First-principles data

When the thulium–InAlAs₂(110) interface is calculated with r2SCAN with HSE06 band edges (remark: this method failed a lab check: a barrier's change between two contacts on one III–V crystal; this method failed a lab check: a barrier's change between two nitrides or other such compounds on Si or Ge; 4f levels left out), the n-SBH is 0.29 eV and the p-SBH is 1.07 eV.

We ran HSE06 on triclinic Pa₃Eu₄O₁₂ [P1] and found that its calculated energy gap for one spin direction is 5.13 eV.